DFT results

We ran optB88-vdW on hexagonal AlHfZr6 [No. 187] and found that its lowest ω_opt(Γ) (< 0 if imaginary) is 69.54 1/cm.
When P63mc PbI2(0001) [4H polytype] on P63/mmc WSe2(0001) is calculated with r2SCAN+rVV10, the work of separation is 0.231 J/m^2, the shortest film–substrate distance is 3.75 Å and the interfacial dipole is -0.0266 eV.
When I4/mmm Ca2ZnN2(001) on R-3m CaCN2(01-12) is calculated with r2SCAN+rVV10, the work of separation is 1.04 J/m^2, the shortest film–substrate distance is 2.45 Å and the interfacial dipole is -0.924 eV.
When trigonal Cl6MnPd [No. 162] is calculated with r2SCAN+U+rVV10, the Mn 3d orbital occupancy per atom is 5.2, the normalized first moment of the occupied Mn 3d projected density of states about the VBM is -2.65 eV, the Pd 4d orbital occupancy per atom is 8.3, the normalized first moment of the occupied Pd 4d projected density of states about the VBM is -4.19 eV, the Cl 3p orbital occupancy per atom is 5.4 and the normalized first moment of the occupied Cl 3p projected density of states about the VBM is -2.34 eV.